First-principles data

Within r2SCAN meta-GGA, GaPdSc (Pnma, #62) is found to have a ħω_max of 33 meV.
Within r2SCAN meta-GGA, HfPtAl (P-62m) is found to have a ħω_max of 44 meV.